Simulation summary

When GdBi2O4Br (P4/mmm, #123) (at 600 K) is calculated with r2SCAN, the frequency below which heat is carried in 100 nm grains (50%) is 61 cm-1 and the frequency below which heat is carried in 100 nm grains (90%) is 322 cm-1.

We ran r2SCAN on NaInO2 (R-3m, #166) (at 300 K) and found that its frequency below which heat is carried in 100 nm grains (50%) is 120 cm-1 and its frequency below which heat is carried in 100 nm grains (90%) is 214 cm-1.

We ran r2SCAN on CdGaON (Pca21) (at 300 K) and found that its frequency below which heat is carried in 100 nm grains (50%) is 87 cm-1 and its frequency below which heat is carried in 100 nm grains (90%) is 205 cm-1.

When BaCo(PO4)2 (R-3) (at 600 K) is calculated with r2SCAN+U, the frequency below which heat is carried in 100 nm grains (50%) is 94 cm-1 and the frequency below which heat is carried in 100 nm grains (90%) is 377 cm-1.

We ran r2SCAN+rVV10 on ZnInAlTe2Se2 (P1, #1) (at 300 K) and found that its frequency below which heat is carried in 100 nm grains (50%) is 41 cm-1 and its frequency below which heat is carried in 100 nm grains (90%) is 77 cm-1.

We ran r2SCAN on Be4TeO7 (F-43m) (at 600 K) and found that its frequency below which heat is carried in 100 nm grains (50%) is 172 cm-1 and its frequency below which heat is carried in 100 nm grains (90%) is 491 cm-1.

We ran r2SCAN on ZnGaAlSe4 (I-4) (at 300 K) and found that its frequency below which heat is carried in 100 nm grains (50%) is 51 cm-1 and its frequency below which heat is carried in 100 nm grains (90%) is 105 cm-1.

We ran r2SCAN on Eu2H3Cl (P-3m1) (at 300 K) and found that its frequency below which heat is carried in 100 nm grains (50%) is 67 cm-1 and its frequency below which heat is carried in 100 nm grains (90%) is 116 cm-1.

We ran r2SCAN on BaCu2GeS4 (P3_121, #152) (at 300 K) and found that its frequency below which heat is carried in 100 nm grains (50%) is 40 cm-1 and its frequency below which heat is carried in 100 nm grains (90%) is 62 cm-1.

We ran r2SCAN on TaMnFeGe (F-43m) (at 300 K) and found that its frequency below which heat is carried in 100 nm grains (50%) is 119 cm-1 and its frequency below which heat is carried in 100 nm grains (90%) is 244 cm-1.

When MgZn2F6 (P4_2/mnm, #136) (at 300 K) is calculated with r2SCAN, the frequency below which heat is carried in 100 nm grains (50%) is 91 cm-1 and the frequency below which heat is carried in 100 nm grains (90%) is 217 cm-1.

We ran r2SCAN+rVV10 on CrMoS4 (P-6m2) (at 300 K) and found that its frequency below which heat is carried in 100 nm grains (50%) is 123 cm-1 and its frequency below which heat is carried in 100 nm grains (90%) is 191 cm-1.

We ran r2SCAN on Ca5MnS6 (C2/m, #12) (at 300 K) and found that its frequency below which heat is carried in 100 nm grains (50%) is 135 cm-1 and its frequency below which heat is carried in 100 nm grains (90%) is 279 cm-1.